Compound & Symmetry & Method & Remark & Result \\
\hline
NbNi12Ga3 & P4/mmm & r²SCAN & - & (ρλ)_max (worst transport axis) 47.5 ×10⁻¹⁶ Ω m²; degree of transport spin polarisation 8 % \\
LaCaPtAl & R3m, rhombohedral & PBEsol & without LO-TO splitting & maximum zone-center phonon frequency (no LO-TO splitting) 317 cm⁻¹ \\
HfTa₄Mn₅ & P4/mmm, tetragonal & r²SCAN & - & rigidity modulus 116 GPa; elastic modulus (E) 299 GPa; transverse contraction ratio 0.29; volumetric mass density 13.6 g/cc; bulk modulus −V(∂P/∂V) 235 GPa; universal anisotropy factor AU 0.54 \\
Tl₁₀Hg₃Cl₁₆ & I4/m, tetragonal & r²SCAN+rVV10 & - & occupation n_6s per Tl atom 1.9; barycentre of the filled part of the Tl 6s band referenced to the valence band edge Ev -2.99 eV; occupation n_6p per Tl atom 0.8; occupation n_5d per Hg atom 9.9; barycentre of the filled part of the Hg 5d band referenced to the valence band edge Ev -5.78 eV; occupation n_3p per Cl atom 5.5 \\